[r²SCAN with HSE06 band edges] orthorhombic Ag1 Cu1 S1 (Pnma), samarium dopant on a silver site (remark: further charges may be stable): number of unpaired non-4f electrons (q = +2) = 0.00, number of unpaired non-4f electrons (q = +1) = 1, number of unpaired non-4f electrons (q = 0) = 0.00
[r²SCAN with HSE06 band edges] ZnBe3Te4 (P-43m), Tb on Zn's site: number of unpaired non-4f electrons (q = +1) = 0.00, number of unpaired non-4f electrons (q = 0) = 1
[r²SCAN with HSE06 band edges] Rb2TbYO4 (P-3m1), Tb on Rb's site: number of unpaired non-4f electrons (q = +2) = 0.00, number of unpaired non-4f electrons (q = +1) = 1, number of unpaired non-4f electrons (q = 0) = 2, number of unpaired non-4f electrons (q = -1) = 1
[r²SCAN+rVV10 with HSE06 band edges] CsTmS2 (R-3m), Mg on Tm's site: number of unpaired non-4f electrons (q = +1) = 0.00, number of unpaired non-4f electrons (q = 0) = 1, number of unpaired non-4f electrons (q = -1) = 0.00
[r²SCAN+rVV10 with HSE06 band edges] Al2Se3 (Cc), Dy on Al's site, site 4a at 0.03 0.25 0.5: number of unpaired non-4f electrons (q = +1) = 1, number of unpaired non-4f electrons (q = 0) = 0.00, number of unpaired non-4f electrons (q = -2) = 0.00